| Formula | Symmetry | System | Functional | Remark | Effective mass of electrons [m_e] |
|---|---|---|---|---|---|
| InGa2Sc3N6 | Amm2 | - | r2SCAN | - | 0.13 |
| C8H5NO6 | C2/c | - | r2SCAN+rVV10 | - | 20.00 |
| RbK2CrH6 | Fm-3m | - | r2SCAN | - | 0.96 |
| PbBrCl | Pnma | - | r2SCAN+rVV10 | - | 0.59 |
| LiTiMoO4 | Cmcm | - | r2SCAN+U | - | 3.90 |
| C8H5F | P21 | - | r2SCAN+rVV10 | - | 3.10 |
| Mg3Cd(CO3)4 | R32 | - | r2SCAN | - | 0.99 |
| Co2PdRhO6 | R3 | - | r2SCAN+U | - | 3.20 |
| C4H8N2O2Se | P-1 | +1% equibiaxial strain in (010) | r2SCAN+D3(BJ) | doubtful | 3.68 |
| GeSSe | I212121 | - | PBEsol | - | 0.51 |
| TlInGa2I4 | P2/m | - | r2SCAN+rVV10 | - | 0.30 |
| Y3ScO6 | R3 | -0.8% strain applied along the [0001] axis | HSE06 | - | 0.61 |
| SrSi(BO3)2 | R-3 | - | r2SCAN | - | 1.80 |
| C14H4N2O8Pb2 | C2/c | - | r2SCAN+rVV10 | - | 2.80 |
| CdZn5S4Se2 | P3m1 | - | r2SCAN | - | 0.17 |
| SrYIO6 | P-31c | - | r2SCAN | - | 0.75 |
| Al3In2As2Sb3 | Cm | - | PBEsol | - | 0.05 |
| Ba2PI | P-3m1 | - | r2SCAN | - | 0.64 |
| Na4Pd(PO4)2 | C2/m | - | r2SCAN | - | 8.80 |
| (SOF3)(AsF6) | Pnma | - | r2SCAN+rVV10 | - | 1.00 |
| NaLi3GeO4 | I41/a | - | r2SCAN | - | 0.52 |
| Ag2HgSnTe2S2 | C2 | - | r2SCAN+rVV10 | - | 0.09 |
| Sr2Ag2NpS5 | C2/m | - | r2SCAN | - | 11.00 |
| Sr3Ga3Ge2TaO14 | P321 | +2% equibiaxial strain in (0001) | r2SCAN+D3(BJ) | - | 0.43 |